Simulation summary

With r²SCAN, we obtain for Sr$_2$ZnIn$_7$ in P$\bar{4}$m2 a ρλ figure of merit along the worst transport axis of 61.7 ×10⁻¹⁶ Ω m².
Calculations on La$_3$CuAg$_2$ in P4/mmm with r²SCAN yield a ρλ figure of merit along the worst transport axis of 18.0 ×10⁻¹⁶ Ω m².
With r²SCAN, we obtain for VRu6Ga5 in Immm a ρλ figure of merit along the worst transport axis of 17.3 ×10⁻¹⁶ Ω m².
Calculations on Ba$_7$ZnBi$_2$O$_2$ in I4/mmm with r2SCAN+rVV10 yield a ρλ figure of merit along the worst transport axis of 218 ×10⁻¹⁶ Ω m² and a degree of spin polarization of the current of -79 %.
Calculations on Ag$_2$RhIn in P4/mmm with r²SCAN yield a ρλ figure of merit along the worst transport axis of 29.1 ×10⁻¹⁶ Ω m².
Calculations on ScZrN in P3m1 with r²SCAN yield a ρλ figure of merit along the worst transport axis of 39.7 ×10⁻¹⁶ Ω m² and a degree of spin polarization of the current of 41 %.
Calculations on Ba$_2$Pd$_6$P$_3$ in P$\bar{6}$2m with r²SCAN yield a ρλ figure of merit along the worst transport axis of 47.3 ×10⁻¹⁶ Ω m².
Calculations on CaPd$_4$Ge$_2$ in P4$_2$/mnm with r²SCAN yield a ρλ figure of merit along the worst transport axis of 14.2 ×10⁻¹⁶ Ω m².
With r²SCAN, we obtain for Y4Ni3C5 in C2/m a ρλ figure of merit along the worst transport axis of 43.1 ×10⁻¹⁶ Ω m².
With r2SCAN+rVV10, we obtain for La$_4$SnSb$_2$ in I$\bar{4}$2d a ρλ figure of merit along the worst transport axis of 31.2 ×10⁻¹⁶ Ω m².
With r²SCAN, we obtain for Sc$_3$NiRu$_2$ in Cmmm a ρλ figure of merit along the worst transport axis of 14.1 ×10⁻¹⁶ Ω m².
Calculations on Mg$_4$Zn$_5$ in I4/mmm with r²SCAN yield a ρλ figure of merit along the worst transport axis of 10.7 ×10⁻¹⁶ Ω m².
With r²SCAN, we obtain for La2Pt3Zn4Ga in P-4m2 a ρλ figure of merit along the worst transport axis of 36.3 ×10⁻¹⁶ Ω m².
Calculations on Ti5VC3 in C2/m with r²SCAN yield a ρλ figure of merit along the worst transport axis of 19.6 ×10⁻¹⁶ Ω m².
Calculations on Mg$_4$AuZn$_3$ in R$\bar{3}$m with r²SCAN yield a ρλ figure of merit along the worst transport axis of 10.4 ×10⁻¹⁶ Ω m².
Calculations on Pt$_2$AuZn$_7$ in P3m1 with r²SCAN yield a ρλ figure of merit along the worst transport axis of 15.5 ×10⁻¹⁶ Ω m².